Ba₂CaSeO₆ (Fm3̄m, No. 225), n-type carriers / HSE06 with spin–orbit coupling / thermopower at 600 K for a doping level of 1e+18 cm⁻³: -498 μV/K / thermopower at 600 K for a doping level of 1e+19 cm⁻³: -302 μV/K / thermopower at 600 K for a doping level of 1e+20 cm⁻³: -129 μV/K / thermopower at 600 K for a doping level of 1e+21 cm⁻³: -69 μV/K
Bi₄Te₃Se₃ (R3m, No. 160), n-type carriers / HSE06 with spin–orbit coupling / thermopower at 600 K for a doping level of 1e+19 cm⁻³: -127 μV/K / thermopower at 600 K for a doping level of 1e+20 cm⁻³: -88 μV/K
Sb2TeS2 (R3m), holes / HSE06 with spin–orbit coupling / thermopower at 600 K for a doping level of 1e+18 cm⁻³: 650 μV/K / thermopower at 600 K for a doping level of 1e+19 cm⁻³: 460 μV/K / thermopower at 600 K for a doping level of 1e+20 cm⁻³: 269 μV/K / thermopower at 600 K for a doping level of 1e+21 cm⁻³: 107 μV/K
Ba₂Zn₂P₂O (C2/m, No. 12), n-type carriers / HSE06 with spin–orbit coupling / thermopower at 600 K for a doping level of 1e+18 cm⁻³: -468 μV/K / thermopower at 600 K for a doping level of 1e+19 cm⁻³: -273 μV/K / thermopower at 600 K for a doping level of 1e+20 cm⁻³: -106 μV/K